{"formula": "B-niobia", "sg": "C2/c, No. 15", "case": "electron transport", "xc": "r2SCAN + SOC", "thermoelectric power (TEP) at 600 K with doping of 1e+18 per cubic centimetre [uV/K]": -738, "thermoelectric power (TEP) at 600 K with doping of 1e+19 per cubic centimetre [uV/K]": -540, "thermoelectric power (TEP) at 600 K with doping of 1e+20 per cubic centimetre [uV/K]": -344, "thermoelectric power (TEP) at 600 K with doping of 1e+21 per cubic centimetre [uV/K]": -168}
{"formula": "tetragonal Cd2OTe", "sg": "I-42d, No. 122", "case": "hole-type charge carriers", "xc": "HSE06 + SOC", "thermoelectric power (TEP) at 600 K with doping of 1e+18 per cubic centimetre [uV/K]": -127, "thermoelectric power (TEP) at 600 K with doping of 1e+19 per cubic centimetre [uV/K]": 486, "thermoelectric power (TEP) at 600 K with doping of 1e+20 per cubic centimetre [uV/K]": 341, "thermoelectric power (TEP) at 600 K with doping of 1e+21 per cubic centimetre [uV/K]": 149}
{"formula": "hexagonal Ba3InB9O18", "sg": "P63/m, No. 176", "case": "electron transport", "xc": "HSE06 + SOC", "thermoelectric power (TEP) at 600 K with doping of 1e+18 per cubic centimetre [uV/K]": -510, "thermoelectric power (TEP) at 600 K with doping of 1e+19 per cubic centimetre [uV/K]": -314, "thermoelectric power (TEP) at 600 K with doping of 1e+20 per cubic centimetre [uV/K]": -131}
{"formula": "trigonal Pd3P2Se6S2", "sg": "P-3m1, No. 164", "case": "electron transport", "xc": "r2SCAN + SOC", "thermoelectric power (TEP) at 600 K with doping of 1e+18 per cubic centimetre [uV/K]": -607, "thermoelectric power (TEP) at 600 K with doping of 1e+19 per cubic centimetre [uV/K]": -410, "thermoelectric power (TEP) at 600 K with doping of 1e+20 per cubic centimetre [uV/K]": -230, "thermoelectric power (TEP) at 600 K with doping of 1e+21 per cubic centimetre [uV/K]": -99}
{"formula": "HfS2", "sg": "Fd-3m", "case": "holes", "xc": "r2SCAN + SOC", "remark": "The undoped crystal's own electrons and holes change the coefficient by 10 μV/K or more up to 10¹⁸ per cm³ at 900 K, and the second set's often at heavier doping and lower temperature too. Those values hang on the gap, and on giving electrons and holes the same relaxation time. r2SCAN usually makes a gap too narrow. HSE06 gives these bands a gap of 1.37 eV", "thermoelectric power (TEP) at 600 K with doping of 1e+18 per cubic centimetre [uV/K]": 654, "thermoelectric power (TEP) at 600 K with doping of 1e+19 per cubic centimetre [uV/K]": 458, "thermoelectric power (TEP) at 600 K with doping of 1e+20 per cubic centimetre [uV/K]": 268, "thermoelectric power (TEP) at 600 K with doping of 1e+21 per cubic centimetre [uV/K]": 122}
{"formula": "hexagonal intermetallic DyCdGa", "sg": "P-62m, No. 189", "case": "hole-type charge carriers", "xc": "HSE06", "thermoelectric power (TEP) at 600 K with doping of 1e+18 per cubic centimetre [uV/K]": -19, "thermoelectric power (TEP) at 600 K with doping of 1e+19 per cubic centimetre [uV/K]": -19, "thermoelectric power (TEP) at 600 K with doping of 1e+20 per cubic centimetre [uV/K]": -19, "thermoelectric power (TEP) at 600 K with doping of 1e+21 per cubic centimetre [uV/K]": 27}
{"formula": "KPF6", "sg": "R-3", "case": "holes", "xc": "HSE06 + SOC", "remark": "The holes are so heavy that they may hop rather than move in bands, which the calculation assumes", "thermoelectric power (TEP) at 600 K with doping of 1e+18 per cubic centimetre [uV/K]": 836, "thermoelectric power (TEP) at 600 K with doping of 1e+19 per cubic centimetre [uV/K]": 638, "thermoelectric power (TEP) at 600 K with doping of 1e+20 per cubic centimetre [uV/K]": 440, "thermoelectric power (TEP) at 600 K with doping of 1e+21 per cubic centimetre [uV/K]": 245}
{"formula": "wurtzite-stannite copper cadmium germanium sulfide", "sg": "Pmn21, No. 31", "case": "electron transport", "xc": "HSE06 + SOC", "thermoelectric power (TEP) at 600 K with doping of 1e+18 per cubic centimetre [uV/K]": -371, "thermoelectric power (TEP) at 600 K with doping of 1e+19 per cubic centimetre [uV/K]": -186, "thermoelectric power (TEP) at 600 K with doping of 1e+20 per cubic centimetre [uV/K]": -61}
{"formula": "hexagonal zinc indium gallium oxide Zn4InGaO7", "sg": "P63/mmc, No. 194", "case": "hole-type charge carriers", "xc": "r2SCAN + SOC", "thermoelectric power (TEP) at 600 K with doping of 1e+18 per cubic centimetre [uV/K]": 740, "thermoelectric power (TEP) at 600 K with doping of 1e+19 per cubic centimetre [uV/K]": 541, "thermoelectric power (TEP) at 600 K with doping of 1e+20 per cubic centimetre [uV/K]": 343, "thermoelectric power (TEP) at 600 K with doping of 1e+21 per cubic centimetre [uV/K]": 148}
{"formula": "monoclinic BiGa2BO6", "sg": "C2/c, No. 15", "case": "electron transport", "xc": "HSE06 + SOC", "thermoelectric power (TEP) at 600 K with doping of 1e+18 per cubic centimetre [uV/K]": -723, "thermoelectric power (TEP) at 600 K with doping of 1e+19 per cubic centimetre [uV/K]": -525, "thermoelectric power (TEP) at 600 K with doping of 1e+20 per cubic centimetre [uV/K]": -327, "thermoelectric power (TEP) at 600 K with doping of 1e+21 per cubic centimetre [uV/K]": -134}
{"formula": "triclinic Na2SiO2(OH)2·4H2O", "sg": "P-1, No. 2", "case": "electron transport", "xc": "r2SCAN + SOC", "thermoelectric power (TEP) at 600 K with doping of 1e+18 per cubic centimetre [uV/K]": -499, "thermoelectric power (TEP) at 600 K with doping of 1e+19 per cubic centimetre [uV/K]": -303, "thermoelectric power (TEP) at 600 K with doping of 1e+20 per cubic centimetre [uV/K]": -127}
{"formula": "Zn2GeSiAs4", "sg": "I-42m", "case": "holes", "xc": "HSE06 + SOC", "thermoelectric power (TEP) at 600 K with doping of 1e+18 per cubic centimetre [uV/K]": 239, "thermoelectric power (TEP) at 600 K with doping of 1e+19 per cubic centimetre [uV/K]": 335, "thermoelectric power (TEP) at 600 K with doping of 1e+20 per cubic centimetre [uV/K]": 179, "thermoelectric power (TEP) at 600 K with doping of 1e+21 per cubic centimetre [uV/K]": 73}
{"formula": "hieratite (potassium silicofluoride)", "case": "hole-type charge carriers", "xc": "r2SCAN + SOC", "remark": "The holes are so heavy that they may hop rather than move in bands, which the calculation assumes", "thermoelectric power (TEP) at 600 K with doping of 1e+18 per cubic centimetre [uV/K]": 896, "thermoelectric power (TEP) at 600 K with doping of 1e+19 per cubic centimetre [uV/K]": 697, "thermoelectric power (TEP) at 600 K with doping of 1e+20 per cubic centimetre [uV/K]": 499, "thermoelectric power (TEP) at 600 K with doping of 1e+21 per cubic centimetre [uV/K]": 300}
{"formula": "tetragonal ScNbSi2O8", "sg": "I-4m2, No. 119", "case": "hole-type charge carriers", "xc": "r2SCAN + SOC", "thermoelectric power (TEP) at 600 K with doping of 1e+18 per cubic centimetre [uV/K]": 736, "thermoelectric power (TEP) at 600 K with doping of 1e+19 per cubic centimetre [uV/K]": 538, "thermoelectric power (TEP) at 600 K with doping of 1e+20 per cubic centimetre [uV/K]": 342, "thermoelectric power (TEP) at 600 K with doping of 1e+21 per cubic centimetre [uV/K]": 166}
{"formula": "orthorhombic barium copper oxide Ba2Cu2O5", "sg": "Pna21, No. 33", "case": "electron transport", "xc": "r2SCAN + SOC", "remark": "The undoped crystal's own electrons and holes change the coefficient by 10 μV/K or more up to 10¹⁸ per cm³ at 900 K, and the second set's often at heavier doping and lower temperature too. Those values hang on the gap, and on giving electrons and holes the same relaxation time. r2SCAN usually makes a gap too narrow; The electrons are so heavy that they may hop rather than move in bands, which the calculation assumes", "thermoelectric power (TEP) at 600 K with doping of 1e+18 per cubic centimetre [uV/K]": -795, "thermoelectric power (TEP) at 600 K with doping of 1e+19 per cubic centimetre [uV/K]": -597, "thermoelectric power (TEP) at 600 K with doping of 1e+20 per cubic centimetre [uV/K]": -398, "thermoelectric power (TEP) at 600 K with doping of 1e+21 per cubic centimetre [uV/K]": -199}
{"formula": "triclinic bismuth tantalum oxide Bi7Ta3O18", "sg": "P1, No. 1", "case": "hole-type charge carriers", "xc": "r2SCAN + SOC", "remark": "The holes are so heavy that they may hop rather than move in bands, which the calculation assumes", "thermoelectric power (TEP) at 600 K with doping of 1e+18 per cubic centimetre [uV/K]": 697, "thermoelectric power (TEP) at 600 K with doping of 1e+19 per cubic centimetre [uV/K]": 498, "thermoelectric power (TEP) at 600 K with doping of 1e+20 per cubic centimetre [uV/K]": 299, "thermoelectric power (TEP) at 600 K with doping of 1e+21 per cubic centimetre [uV/K]": 90}
{"formula": "trigonal calcium indium aluminum fluoride CaInAlF6", "sg": "P312, No. 149", "case": "electron transport", "xc": "r2SCAN + SOC", "thermoelectric power (TEP) at 600 K with doping of 1e+18 per cubic centimetre [uV/K]": -678, "thermoelectric power (TEP) at 600 K with doping of 1e+19 per cubic centimetre [uV/K]": -480, "thermoelectric power (TEP) at 600 K with doping of 1e+20 per cubic centimetre [uV/K]": -284, "thermoelectric power (TEP) at 600 K with doping of 1e+21 per cubic centimetre [uV/K]": -110}
{"formula": "ScHCl", "sg": "R-3m", "case": "electrons", "xc": "HSE06 + SOC", "thermoelectric power (TEP) at 600 K with doping of 1e+18 per cubic centimetre [uV/K]": -33, "thermoelectric power (TEP) at 600 K with doping of 1e+19 per cubic centimetre [uV/K]": -34, "thermoelectric power (TEP) at 600 K with doping of 1e+20 per cubic centimetre [uV/K]": -37, "thermoelectric power (TEP) at 600 K with doping of 1e+21 per cubic centimetre [uV/K]": -51}
{"formula": "monoclinic cesium peroxodisulfate (Cs2S2O8)", "sg": "P21/c, No. 14", "case": "electron transport", "xc": "r2SCAN + SOC", "remark": "The electrons are so heavy that they may hop rather than move in bands, which the calculation assumes", "thermoelectric power (TEP) at 600 K with doping of 1e+18 per cubic centimetre [uV/K]": -782, "thermoelectric power (TEP) at 600 K with doping of 1e+19 per cubic centimetre [uV/K]": -583, "thermoelectric power (TEP) at 600 K with doping of 1e+20 per cubic centimetre [uV/K]": -384, "thermoelectric power (TEP) at 600 K with doping of 1e+21 per cubic centimetre [uV/K]": -177}
{"formula": "paralstonite Ba0.5Ca0.5CO3", "case": "electron transport", "xc": "r2SCAN + SOC", "thermoelectric power (TEP) at 600 K with doping of 1e+18 per cubic centimetre [uV/K]": -591, "thermoelectric power (TEP) at 600 K with doping of 1e+19 per cubic centimetre [uV/K]": -394, "thermoelectric power (TEP) at 600 K with doping of 1e+20 per cubic centimetre [uV/K]": -204, "thermoelectric power (TEP) at 600 K with doping of 1e+21 per cubic centimetre [uV/K]": -53}
{"formula": "InSn2Br5", "sg": "I4/mcm", "case": "electrons", "xc": "r2SCAN + SOC", "thermoelectric power (TEP) at 600 K with doping of 1e+18 per cubic centimetre [uV/K]": -565, "thermoelectric power (TEP) at 600 K with doping of 1e+19 per cubic centimetre [uV/K]": -368, "thermoelectric power (TEP) at 600 K with doping of 1e+20 per cubic centimetre [uV/K]": -177, "thermoelectric power (TEP) at 600 K with doping of 1e+21 per cubic centimetre [uV/K]": -72}
{"formula": "SnGe2F8", "sg": "C2/m", "case": "holes", "xc": "HSE06 + SOC", "thermoelectric power (TEP) at 600 K with doping of 1e+18 per cubic centimetre [uV/K]": 778, "thermoelectric power (TEP) at 600 K with doping of 1e+19 per cubic centimetre [uV/K]": 580, "thermoelectric power (TEP) at 600 K with doping of 1e+20 per cubic centimetre [uV/K]": 381, "thermoelectric power (TEP) at 600 K with doping of 1e+21 per cubic centimetre [uV/K]": 183}
{"formula": "tetragonal ordered BeTe0.5S0.5", "sg": "I-42d, No. 122", "case": "electron transport", "xc": "HSE06 + SOC", "thermoelectric power (TEP) at 600 K with doping of 1e+18 per cubic centimetre [uV/K]": -551, "thermoelectric power (TEP) at 600 K with doping of 1e+19 per cubic centimetre [uV/K]": -355, "thermoelectric power (TEP) at 600 K with doping of 1e+20 per cubic centimetre [uV/K]": -173, "thermoelectric power (TEP) at 600 K with doping of 1e+21 per cubic centimetre [uV/K]": -50}
{"formula": "sodalite-type Cd4Al6O12Te", "case": "electron transport", "xc": "HSE06 + SOC", "thermoelectric power (TEP) at 600 K with doping of 1e+18 per cubic centimetre [uV/K]": -451, "thermoelectric power (TEP) at 600 K with doping of 1e+19 per cubic centimetre [uV/K]": -257, "thermoelectric power (TEP) at 600 K with doping of 1e+20 per cubic centimetre [uV/K]": -96}
{"formula": "monoclinic calcium silver palladium fluoride CaAg2PdF6", "sg": "C2/m, No. 12", "case": "electron transport", "xc": "HSE06 + SOC", "remark": "The electrons are so heavy that they may hop rather than move in bands, which the calculation assumes", "thermoelectric power (TEP) at 600 K with doping of 1e+18 per cubic centimetre [uV/K]": -829, "thermoelectric power (TEP) at 600 K with doping of 1e+19 per cubic centimetre [uV/K]": -631, "thermoelectric power (TEP) at 600 K with doping of 1e+20 per cubic centimetre [uV/K]": -432, "thermoelectric power (TEP) at 600 K with doping of 1e+21 per cubic centimetre [uV/K]": -229}
{"formula": "AgBiTe2", "sg": "R-3m", "case": "holes", "xc": "HSE06 + SOC", "thermoelectric power (TEP) at 600 K with doping of 1e+18 per cubic centimetre [uV/K]": 33, "thermoelectric power (TEP) at 600 K with doping of 1e+19 per cubic centimetre [uV/K]": 111, "thermoelectric power (TEP) at 600 K with doping of 1e+20 per cubic centimetre [uV/K]": 241, "thermoelectric power (TEP) at 600 K with doping of 1e+21 per cubic centimetre [uV/K]": 98}
{"formula": "monoclinic MgTiSiO5", "sg": "Cc, No. 9", "case": "electron transport", "xc": "r2SCAN + SOC", "thermoelectric power (TEP) at 600 K with doping of 1e+18 per cubic centimetre [uV/K]": -793, "thermoelectric power (TEP) at 600 K with doping of 1e+19 per cubic centimetre [uV/K]": -595, "thermoelectric power (TEP) at 600 K with doping of 1e+20 per cubic centimetre [uV/K]": -398, "thermoelectric power (TEP) at 600 K with doping of 1e+21 per cubic centimetre [uV/K]": -211}
{"formula": "tetragonal bismuth copper aluminum selenide BiCu2AlSe4", "sg": "I-42m, No. 121", "case": "electron transport", "xc": "HSE06 + SOC", "thermoelectric power (TEP) at 600 K with doping of 1e+18 per cubic centimetre [uV/K]": 60, "thermoelectric power (TEP) at 600 K with doping of 1e+19 per cubic centimetre [uV/K]": -275, "thermoelectric power (TEP) at 600 K with doping of 1e+20 per cubic centimetre [uV/K]": -177, "thermoelectric power (TEP) at 600 K with doping of 1e+21 per cubic centimetre [uV/K]": -56}
{"formula": "monoclinic lithium hydrogen tartrate (C4H5LiO6)", "sg": "P21, No. 4", "case": "electron transport", "xc": "HSE06 + SOC", "thermoelectric power (TEP) at 600 K with doping of 1e+18 per cubic centimetre [uV/K]": -816, "thermoelectric power (TEP) at 600 K with doping of 1e+19 per cubic centimetre [uV/K]": -617, "thermoelectric power (TEP) at 600 K with doping of 1e+20 per cubic centimetre [uV/K]": -419, "thermoelectric power (TEP) at 600 K with doping of 1e+21 per cubic centimetre [uV/K]": -217}
{"formula": "monoclinic BaS4O13", "sg": "C2/c, No. 15", "case": "hole-type charge carriers", "xc": "r2SCAN + SOC", "remark": "The holes are so heavy that they may hop rather than move in bands, which the calculation assumes", "thermoelectric power (TEP) at 600 K with doping of 1e+18 per cubic centimetre [uV/K]": 818, "thermoelectric power (TEP) at 600 K with doping of 1e+19 per cubic centimetre [uV/K]": 619, "thermoelectric power (TEP) at 600 K with doping of 1e+20 per cubic centimetre [uV/K]": 421, "thermoelectric power (TEP) at 600 K with doping of 1e+21 per cubic centimetre [uV/K]": 220}
{"formula": "orthorhombic intermetallic K2AuBi", "sg": "Cmcm, No. 63", "case": "hole-type charge carriers", "xc": "r2SCAN + SOC", "remark": "The undoped crystal's own electrons and holes change the coefficient by 10 μV/K or more up to 10¹⁸ per cm³ at 900 K, and the second set's often at heavier doping and lower temperature too. Those values hang on the gap, and on giving electrons and holes the same relaxation time. r2SCAN usually makes a gap too narrow. HSE06 gives these bands a gap of 1.28 eV", "thermoelectric power (TEP) at 600 K with doping of 1e+18 per cubic centimetre [uV/K]": 724, "thermoelectric power (TEP) at 600 K with doping of 1e+19 per cubic centimetre [uV/K]": 526, "thermoelectric power (TEP) at 600 K with doping of 1e+20 per cubic centimetre [uV/K]": 330, "thermoelectric power (TEP) at 600 K with doping of 1e+21 per cubic centimetre [uV/K]": 146}
{"formula": "K3ScV2O8", "sg": "P-3m1", "case": "holes", "xc": "r2SCAN + SOC", "thermoelectric power (TEP) at 600 K with doping of 1e+18 per cubic centimetre [uV/K]": 819, "thermoelectric power (TEP) at 600 K with doping of 1e+19 per cubic centimetre [uV/K]": 620, "thermoelectric power (TEP) at 600 K with doping of 1e+20 per cubic centimetre [uV/K]": 422, "thermoelectric power (TEP) at 600 K with doping of 1e+21 per cubic centimetre [uV/K]": 224}